DFT results

At the PBE+D3(BJ) level, NaCl-type CdS shows a unit cell volume of 162.9 Å³ and a number of formula units Z of 4.

At the r2SCAN level, G-phase Zr6Pd16Si7 shows a unit cell volume of 1800 Å³, a number of formula units Z of 4 and a volume per atom of 15.52 Å³.

According to r²SCAN+rVV10, KSbF4 in P4/nmm has a unit cell volume of 211.3 Å³, a number of formula units Z of 2 and a volume per atom of 17.61 Å³.

At the r²SCAN+rVV10 level, BaMgSb2 in I4/mmm shows a unit cell volume (16 atoms) of 512.8 Å³.

According to PET-MAD-S 1.6 (machine-learned potential), YAu2Si2 in I4/mmm has a unit cell volume (10 atoms) of 183.6 Å³.

According to r2SCAN, HfCoPtZn in F-43m has a unit cell volume of 241.6 Å³ and a number of atoms in the cell of 16.

At the r2SCAN level, Mg2Ir5ZnB2 in P4/mbm shows a unit cell volume of 257.4 Å³ and a number of formula units Z of 2.

According to r2SCAN, Mg3MoN4 in C2/m has a unit cell volume (Z = 4) of 389.6 Å³ and a volume per atom of 12.18 Å³.

At the r²SCAN+rVV10 level, Sm5Bi4Te in I4/m shows a unit cell volume of 643.4 Å³ and a number of atoms in the cell of 20.

At the PET-MAD-S 1.6 (machine-learned potential) level, MgHg3SeTe3 in R3m shows a unit cell volume (hexagonal axes) of 799.0 Å³, a number of formula units Z of 3 and a volume per atom of 33.29 Å³.

At the r²SCAN+D3(BJ) level, ordered W0.5Mo0.5S2 in Cm shows a unit cell volume (12 atoms) of 214.9 Å³ and a volume per atom of 17.91 Å³.

According to r2SCAN, Zr2RuPt3Si4 in P-4m2 has a unit cell volume of 160.0 Å³ and a number of formula units Z of 1.